At the r2SCAN meta-GGA level, cubic Sc₃HgO (space group Pm3̄m) shows a convex hull distance ΔE_hull of 0.0 meV/atom, a crystal binding energy relative to isolated atoms of 4.71 eV atom⁻¹, a density of states at the Fermi level of 0.44 per eV per atom, a bare linear specific-heat coefficient γ_b of 5.20 mJ/(mol K²), a mass per unit volume of 6.87 g/cm^3 and a ΔE_f with SOC of -1.664 eV atom⁻¹.
Experimentally, HgTe (F-43m) has a cohesive energy of 295 kJ/mol (heats of formation), a density of 8.17 g/cm³ and a formation enthalpy of -7.6 kcal/mol (298 K). According to r²SCAN+rVV10, wurtzite mercury(II) telluride (HgTe) has a convex hull distance ΔE_hull of 8 meV/atom, a crystal binding energy relative to isolated atoms of 1.78 eV atom⁻¹, a density of states at the Fermi level of 0.004 per eV per atom, a bare linear specific-heat coefficient γ_b of 0.02 mJ/(mol K²), a mass per unit volume of 7.84 g/cm^3 and a ΔE_f with SOC of -0.170 eV atom⁻¹.
According to r2SCAN meta-GGA, Zr6Zn23As (space group Fm-3m) has a convex hull distance ΔE_hull of 0.0 meV/atom, a crystal binding energy relative to isolated atoms of 2.73 eV atom⁻¹, a density of states at the Fermi level of 0.40 per eV per atom, a bare linear specific-heat coefficient γ_b of 27.9 mJ/(mol K²) and a mass per unit volume of 7.62 g/cm^3.
At the r2SCAN meta-GGA level, HgIn2F2 (space group I4/mmm) shows a convex hull distance ΔE_hull of 36 meV/atom, a crystal binding energy relative to isolated atoms of 2.88 eV atom⁻¹, a density of states at the Fermi level of 0.08 per eV per atom, a bare linear specific-heat coefficient γ_b of 0.90 mJ/(mol K²), a mass per unit volume of 7.30 g/cm^3 and a ΔE_f with SOC of -1.460 eV atom⁻¹.
According to PBEsol+DMFT, hexagonal Fe₆AlGaSi₄ (space group P6/mmm) has an electronic specific heat coefficient of 178.1 mJ/(mol K²).
According to r2SCAN meta-GGA, trigonal Sr₂RuGa₆ (space group P3̄m1) has a convex hull distance ΔE_hull of 147 meV/atom, a crystal binding energy relative to isolated atoms of 3.39 eV atom⁻¹, a density of states at the Fermi level of 0.31 per eV per atom, a bare linear specific-heat coefficient γ_b of 6.48 mJ/(mol K²) and a mass per unit volume of 6.30 g/cm^3.
At the PBEsol+DMFT level, monoclinic TiWNiAl₅ (space group P2) (uniaxial strain ε = -1.5% along [010]) shows an electronic specific heat coefficient of 13.312 mJ/(mol K²).
At the r2SCAN meta-GGA level, LaCoN3 (space group P-1) shows a S_vib at 50 K of 13.0 J/(mol K), a S_vib at 100 K of 38.5 J/(mol K), a S_vib at 200 K of 82.5 J/(mol K), a S_vib at 298 K of 117.0 J/(mol K), a S_vib at 600 K of 189.5 J/(mol K) and a S_vib at 1000 K of 248.5 J/(mol K).